The Mössbauer signal from 119Sn nuclei in Ni3TiSn2(PO4)6 [No. 146] was studied in DFT-r2SCAN, where its average Mössbauer isomer shift (IS) referenced to CaSnO3 or SnO2 equals 0.00 mm/s.
Within DFT-r2SCAN, the Mössbauer signal from 119Sn nuclei in Mg4PtSn3 [No. 123] is found to have an average Mössbauer isomer shift (IS) referenced to CaSnO3 or SnO2 of 2.42 mm/s.
Within r2SCAN+rVV10, the 119Sn Mössbauer spectrum of AuSn2Se4 [Cc] is found to have an average Mössbauer isomer shift (IS) referenced to CaSnO3 or SnO2 of 2.25 mm/s.
The Mössbauer signal from 119Sn nuclei in CaPt2Sn2 [No. 11] was studied in DFT-r2SCAN, where its average Mössbauer isomer shift (IS) referenced to CaSnO3 or SnO2 equals 1.67 mm/s.
The Mössbauer signal from 119Sn nuclei in CaLaSn2 [No. 38] was studied in DFT-r2SCAN, where its average Mössbauer isomer shift (IS) referenced to CaSnO3 or SnO2 equals 1.98 mm/s.
Within DFT-r2SCAN, the Mössbauer signal from 119Sn nuclei in LuAgSn [No. 189] is found to have an average Mössbauer isomer shift (IS) referenced to CaSnO3 or SnO2 of 1.68 mm/s.
The Mössbauer signal from 119Sn nuclei in Ca3IrSn3 [No. 12] was studied in DFT-r2SCAN, where its average Mössbauer isomer shift (IS) referenced to CaSnO3 or SnO2 equals 1.90 mm/s.
Within DFT-r2SCAN, the Mössbauer signal from 119Sn nuclei in Sc3Sn5 [No. 70] is found to have an average Mössbauer isomer shift (IS) referenced to CaSnO3 or SnO2 of 2.09 mm/s.
Within DFT-r2SCAN, the 119Sn Mössbauer spectrum of Y4Mg5Sn6 [Cmc21] is found to have an average Mössbauer isomer shift (IS) referenced to CaSnO3 or SnO2 of 1.84 mm/s.
Within DFT-r2SCAN, the Mössbauer signal from 119Sn nuclei in SrCu3Sn2 [No. 12] is found to have an average Mössbauer isomer shift (IS) referenced to CaSnO3 or SnO2 of 1.84 mm/s.
The Mössbauer signal from 119Sn nuclei in Ti4TaNi5Sn5 [No. 160] was studied in DFT-r2SCAN, where its average Mössbauer isomer shift (IS) referenced to CaSnO3 or SnO2 equals 1.48 mm/s.
Within DFT-r2SCAN, the Mössbauer signal from 119Sn nuclei in Y2Ni3GaSn4 [No. 115] is found to have an average Mössbauer isomer shift (IS) referenced to CaSnO3 or SnO2 of 1.60 mm/s.